First-principles data

TlReOCl4 in C2/m by r2SCAN+rVV10 -> magnetic moment 0.00 μB/formula unit
K2LiBi in P63/mmc by DFT-PBE -> magnetic moment 0.00 μB/formula unit